CaAlSn2 (I4/mmm) by DFT (r2SCAN) => states at the Fermi level 0.30 per eV per atom
MgGePAs (I2_12_12_1, no. 24) by GLLB-SC => mean electron mass 0.42 m_e
CsTl2ZrBr8 (P2/m, no. 10) by r²SCAN+rVV10 => volume 33 Å³/atom
K2CeCrSe4 (P2/m, no. 10) by r²SCAN+rVV10 => energy of formation -1.5 eV/atom
Ca4MgPd5 (P4/mmm, no. 123) by DFT (r2SCAN) => bulk modulus 66 GPa
SnTaS2 (P-6m2, no. 187) by DFT (r2SCAN) => states at the Fermi level per eV per atom of its element (Sn 5s) 0.10, states at the Fermi level per eV per atom of its element (Sn 5p) 0.24, states at the Fermi level per eV per atom of its element (Ta 5d) 0.51, states at the Fermi level per eV per atom of its element (S 3p) 0.077
LiVP2Se6 (C2, no. 5), bands: r2scan, kelvin: 600 by r²SCAN+DMFT on the frontier bands at 600 K, paramagnetic => paramagnet's lasting local moment along one axis by DMFT on the frontier bands 2 μB
RhAu3Sn6 (P2_1/c, no. 14) by DFT (r2SCAN) => energy of formation -0.1 eV/atom
Ru2P2S (Pnma, no. 62) by r²SCAN+rVV10 => density 6.78 g/cm³, energy above competing phases 143 meV/atom, cohesive energy 5.30 eV/atom, states at Fermi level 0.25 per eV per atom
BiSb (P2/m, no. 10) by r²SCAN+rVV10 => field gradient Vzz (Bi) -11.8 ×10²¹ V/m², field gradient's asymmetry (Bi) 0.40, quadrupole coupling size (Bi) 120 MHz, highest NQR line (Bi) 19.8 MHz, field gradient Vzz (Sb) -7.49 ×10²¹ V/m², field gradient's asymmetry (Sb) 0.83
CsNaTe (P-6m2, no. 187) by hybrid DFT (HSE06) => volume 43 Å³/atom
TiO2, As migration by the interstitial mechanism, anatase, charge +5 by CCSD(T) embedded in RPA+ (remark: this method missed its lab check) => migration barrier (in all three dimensions) 1.81 eV
NaTlHgF6 (P4_2nm, no. 102) by DFT (r2SCAN) => energy above hull 29 meV/atom, cohesive energy 3.08 eV/atom, density 6.37 g/cm³, formation energy with spin-orbit coupling -2.072 eV/atom
C16H14F2O3S (P1, no. 1) by r²SCAN+rVV10 => volume 9 Å³/atom
AuAlS2 (C2/c) by r²SCAN+rVV10 => layer thickness between outermost nuclei 2.55 Å, layer spacing in the crystal 5.12 Å, shortest contact between layers 3.53 Å
α-Si3N4, hole transport by r²SCAN + spin-orbit coupling => Seebeck coefficient at 600 K (doping 1e+18 per cm³) 704 μV/K, Seebeck coefficient at 600 K (doping 1e+19 per cm³) 505 μV/K, Seebeck coefficient at 600 K (doping 1e+20 per cm³) 305 μV/K, Seebeck coefficient at 600 K (doping 1e+21 per cm³) 93 μV/K